Task: estimate the MACE-MPA-0 (machine-learned potential) result for MgGeTi2O6 in R3, No. 146.
Answer: unit-cell volume (hexagonal axes) 340.8 Å³ and number of atoms in the cell 30

Task: estimate the vdW-DF3-opt2 result for 3R-NbS2.
Answer: cell volume (hexagonal axes) 171.8 Å³ and number of formula units Z 3

Q: What does r2SCAN+rVV10 give for SnCF8 in P-42m, No. 111?
A: The conventional cell volume is 115.0 Å³, the number of formula units Z is 1 and the volume per atom is 11.50 Å³.

Q: What does r2SCAN give for FeRhPd6 in Fm-3m, No. 225?
A: The unit cell volume (32 atoms) is 466.6 Å³ and the volume per atom is 14.58 Å³.